Calculated properties

tetragonal Er2Ge2O7, Al-on-Ge substitution / HSE (remark: 4f levels left out) / transition level above valence band (0/-1): 1.35 eV / transition level below conduction band (0/-1): 4.42 eV
a-O0.6La0.4, Ti-on-La substitution, average over sites / r²SCAN (remark: the same calculation in HSE06 failed its lab check; a learned potential made the glass) / transition level above valence band (+1/0): 3.08 eV / transition level above valence band (0/-1): 3.27 eV
X2-Lu2SiO5 (No. 15), H in an interstitial position / DD-RSH-CAM / transition level above valence band (+1/-1): 5.40 eV / transition level below conduction band (+1/-1): 2.63 eV
ordered Ga0.5Al1.5O3 (No. 148), Al vacancy defect, 6c site (0, 0, 0.43) / HSE / transition level above valence band (-2/-3): 2.37 eV / transition level below conduction band (-2/-3): 4.51 eV
chalcopyrite BeSiAs2 (I-42d), As vacancy / HSE / transition level above valence band (+1/0): 0.68 eV / transition level below conduction band (+1/0): 0.97 eV / transition level above valence band (0/-1): 1.30 eV / transition level below conduction band (0/-1): 0.36 eV
Tl3SbS3 (No. 160), S vacancy defect / DD-RSH-CAM (remark: further charges may be stable) / transition level above valence band (+2/+1): 0.87 eV / transition level below conduction band (+2/+1): 1.11 eV / transition level above valence band (+1/0): 1.05 eV / transition level below conduction band (+1/0): 0.94 eV
Y3AlO6 (No. 36), N-on-O substitution, Wyckoff position 4a (0, 0.45, 0.71) / r2SCAN with HSE06 band edges / transition level above valence band (+3/+2): 0.93 eV / transition level below conduction band (+3/+2): 5.15 eV / transition level above valence band (+2/+1): 1.12 eV / transition level below conduction band (+2/+1): 4.95 eV / transition level above valence band (+1/0): 1.62 eV / transition level below conduction band (+1/0): 4.46 eV
ordered Ga0.5Al0.5Sb (No. 115), Mg-on-Ga substitution / r2SCAN+rVV10 with HSE06 band edges / transition level above valence band (0/-1): 0.02 eV / transition level below conduction band (0/-1): 1.08 eV